Simulation summary

With PET-OMat-S (machine-learned potential), we obtain for TiNbMnRu (P4mm) a unit cell volume of 58.41 Å³, a number of formula units Z of 1 and a volume per atom of 14.60 Å³.

With PET-MAD-S 1.6 (machine-learned potential), we obtain for InB3As4 (P-4m2, tetragonal) a cell volume of 133.4 Å³ and a number of atoms in the cell of 8.

With r2SCAN+D3(BJ)-ATM, we obtain for MgCuP (P63mc) a cell volume V of 87.67 Å³, a number of atoms in the cell of 6 and a volume per atom of 14.61 Å³.

Calculations on Mg4Nb2Se9 (P63/m) with TM yield a cell volume (30 atoms) of 702.1 Å³ and a volume per atom of 23.40 Å³.

Calculations on In3As2N (I-4m2) with DFT (PBEsol) yield a unit cell volume of 279.3 Å³ and a number of formula units Z of 2.

Calculations on Zr4GaPN2 (P-6m2) with PET-OMat-S (machine-learned potential) yield a unit cell volume (8 atoms) of 126.4 Å³.

With DFT (PBE), we obtain for Ba2TiSnO6 (P4/mmm) a conventional cell volume of 139.1 Å³, a number of atoms in the cell of 10 and a volume per atom of 13.91 Å³.

Calculations on (H3O)PbI3 (Ama2, orthorhombic) with DFT (r2SCAN) yield a volume of the unit cell (Z = 4) of 903.7 Å³ and a volume per atom of 28.24 Å³.

With MS2, we obtain for HoVO4 (I41/amd, tetragonal) a unit cell volume of 312.2 Å³ and a number of atoms in the cell of 24.

With DFT-LDA, we obtain for CdSn2ZnO4 (Cmmm, orthorhombic) a unit cell volume of 218.5 Å³ and a number of formula units Z of 2.

With DFT (PBE), we obtain for GeZr2O6 (C222) a unit cell volume (18 atoms) of 408.6 Å³ and a volume per atom of 22.70 Å³.

With DFT (PBEsol), we obtain for Sc2B3N5 (R3m) a cell volume (hexagonal axes) of 263.8 Å³, a number of atoms in the cell of 30 and a volume per atom of 8.795 Å³.